DFT results

formula; symmetry; method; remark; result
CdZnSe2; P3m1; DFT (PBE); -; unit cell volume (4 atoms) 106.3 Å³
NbSiC2; R3m; DFT (PBEsol); -; unit cell volume (hexagonal axes, Z = 3) 145.7 Å³
MgYRh2Ge2 (magnesium yttrium rhodium germanide); P-3m1, #164; r2SCAN+SOC; -; "unit cell volume 104.6 Å³; number of formula units Z 1"
YAg2; I4/mmm; rVV10; -; unit cell volume (6 atoms) 131.7 Å³
WSn3Se8; P3m1; rev-vdW-DF2; -; "unit cell volume 300.8 Å³; number of formula units Z 1"
Ca3Cd2As2Se2; Pnnm, #58; r2SCAN meta-GGA; -; unit cell volume (Z = 2) 471.2 Å³
Sr7ZrSi6O21; R-3, #148; r2SCAN meta-GGA; -; "unit cell volume (hexagonal axes) 1526 Å³; number of formula units Z 3; volume per atom 14.53 Å³"
2H-tantalum disulfide; P63/mmc, #194; r2SCAN+D3(BJ)-ATM; -; "unit cell volume 116.8 Å³; number of atoms in the cell 6"
intermetallic DyRh4In3; P4/mmm, #123; r2SCAN meta-GGA; -; "unit cell volume 137.3 Å³; number of atoms in the cell 8; volume per atom 17.16 Å³"
intermetallic LaPt2Au2; Immm, #71; r2SCAN meta-GGA; -; unit cell volume (10 atoms) 204.8 Å³
GdGa18B5N24; P1; r2SCAN meta-GGA; -; unit cell volume (48 atoms) 498.2 Å³
Fr2K5O2Br3; I4/mmm, #139; r2SCAN+rVV10; -; "unit cell volume (Z = 2) 766.6 Å³; volume per atom 31.94 Å³"
Cs3Cd2Cl7 (cesium cadmium chloride); I4/mmm, #139; HSE06 hybrid DFT; -; "unit cell volume 777.4 Å³; number of atoms in the cell 24; volume per atom 32.39 Å³"
MnFe2PtPd2; P2/m; DFT (PBEsol); not the ground state; "unit cell volume 81.28 Å³; number of atoms in the cell 6"
Heusler Ni2MnSn; Fm-3m, #225; DFT-LDA; -; unit cell volume (Z = 4) 203.8 Å³
GeSiBr; P63/mmc; rev-vdW-DF2; -; "unit cell volume (12 atoms) 312.5 Å³; volume per atom 26.04 Å³"
Hg2STe; R3m; Stillinger-Weber (force field); -; "unit cell volume (hexagonal axes) 348.2 Å³; number of formula units Z 3"
Mg2SnGeP4; I-4; HSE03; -; "unit cell volume 375.4 Å³; number of atoms in the cell 16"
scandium monoboride; Pm-3m, #221; r2SCAN meta-GGA; -; "unit cell volume 26.08 Å³; number of atoms in the cell 2"
NaLiLa2Sn4O12; Pm, #6; DFT (PBEsol); -; "unit cell volume 256.3 Å³; number of formula units Z 1"
PbCdSnS3 (lead cadmium tin sulfide); P3m1, #156; PET-OMAD-S (machine-learned potential); -; "unit cell volume 137.4 Å³; number of formula units Z 1; volume per atom 22.89 Å³"
SrCr3Si; Pmma; r2SCAN meta-GGA; -; "unit cell volume 754.0 Å³; number of formula units Z 8"
K; Im-3m; r2SCAN meta-GGA; -; "unit cell volume 153.1 Å³; number of atoms in the cell 2"
double perovskite strontium magnesium molybdate; I4/m, #87; HSE06 hybrid DFT; -; "unit cell volume (Z = 2) 244.7 Å³; volume per atom 12.24 Å³"